Calculated properties

Calculations on monoclinic Na$_2$PmYTe$_4$ [P2/m, monoclinic] with r²SCAN+rVV10 yield an electron effective mass along the b axis of 0.41 mₑ, an effective electron mass at 2° to the a direction of 0.44 mₑ and a conduction-band effective mass at 2° from the normal to the (001) plane of 0.63 mₑ.